First-principles data

r²SCAN with HSE06 band edges run on arsenopyrite-type FeSbS, interstitial H atom, in the growth that favours it most finished: defect formation enthalpy with the Fermi energy at midgap = 1.48 eV